Calculated properties

Formula  Space group  System  Method  300 K Seebeck coefficient when doped to 1e+18 carriers per cubic centimeter [μV/K]  300 K Seebeck coefficient when doped to 1e+19 carriers per cubic centimeter [μV/K]  300 K Seebeck coefficient when doped to 1e+20 carriers per cubic centimeter [μV/K]
LaAgSnTe3  P21/m  holes  HSE06 + spin-orbit coupling  386  194  62